PBEsol+DMFT run on MoN2 (P-6m2) finished: calculated bandgap = 1.09 eV